Simulation summary

Calculations on ClH2Na3 [P-3m1] with r²SCAN yield an electrons per atom (filled shells, H 1s) of 1.6, a band centre from the valence band top (filled shells, H 1s) of -0.52 eV, an electrons per atom (filled shells, Cl 3p) of 5.8 and a band centre from the valence band top (filled shells, Cl 3p) of -2.22 eV. With r2SCAN + spin-orbit coupling, we obtain for p-type carriers in cubic HfO2 [Fm-3m] a Seebeck coefficient at 900 K (doping 1e+18 per cm³) of 774 μV/K, a Seebeck coefficient at 900 K (doping 1e+19 per cm³) of 576 μV/K, a Seebeck coefficient at 900 K (doping 1e+20 per cm³) of 378 μV/K and a Seebeck coefficient at 900 K (doping 1e+21 per cm³) of 190 μV/K.